DFT results

Q: What does PET-OMat-S+D3(BJ) (machine-learned potential) give for Zr2Se3S3 (Pm)?
A: The cell volume (8 atoms) is 174.2 Å³.

Q: What does PET-MAD-S 1.6 (machine-learned potential) give for cinnabar-type CdTe?
A: The unit cell volume (6 atoms) is 188.2 Å³.

Task: estimate the PBEsol result for Ga2Cu2Ca (I4/mmm).
Answer: unit-cell volume (Z = 2) 171.7 Å³

Task: estimate the PBE result for ThPtSb (P4/nmm).
Answer: unit-cell volume 154.9 Å³ and number of formula units Z 2

Task: estimate the r²SCAN result for SnCuCaS2 (Pm).
Answer: cell volume 1742 Å³ and number of formula units Z 16

Task: estimate the r2SCAN+rVV10 result for Sr3Rh2Sb3 (Cmcm).
Answer: unit cell volume 841.3 Å³, number of atoms in the cell 32 and volume per atom 26.29 Å³

Q: What does MS-PBEl give for Al5Ag3 (Pmmm)?
A: The unit cell volume (Z = 1) is 132.9 Å³.

Task: estimate the vdW-DF result for CdMgS2 (P3m1).
Answer: conventional cell volume (4 atoms) 101.5 Å³

Q: What does PBE give for CSi3 (R3m)?
A: The conventional cell volume (hexagonal axes) is 177.8 Å³ and the number of atoms in the cell is 12.

Task: estimate the r2SCAN+rVV10 result for UY3Tl3Te8 (R-3m).
Answer: unit cell volume (hexagonal axes) 1625 Å³, number of atoms in the cell 45 and volume per atom 36.12 Å³

Task: estimate the PET-OMat-S (machine-learned potential) result for perovskite-type InSc3B.
Answer: unit cell volume (Z = 1) 103.2 Å³

Task: estimate the r²SCAN result for Mn3Mo2F12 (R-3).
Answer: unit cell volume (hexagonal axes, Z = 3) 690.0 Å³

Task: estimate the r²SCAN result for ZrSiO4 (P4/nbm).
Answer: volume of the unit cell (Z = 2) 117.0 Å³

Task: estimate the SevenNet-0 (machine-learned potential) result for Ir5Ni (Cmmm).
Answer: unit-cell volume 168.3 Å³ and number of formula units Z 2

Task: estimate the SevenNet-l3i5 (machine-learned potential) result for PdRuCr6N2 (P4/mmm).
Answer: volume of the conventional unit cell 114.2 Å³ and number of atoms in the cell 10

Q: What does r2SCAN+U give for FeRbF4 (Pmmn)?
A: The volume of the conventional unit cell (24 atoms) is 366.7 Å³.